Calculations on CaGa3 (Pm-3m) with HSE06 yield a lowest optical-branch frequency at the BZ center (negative for an imaginary mode) of 62.35 cm-1.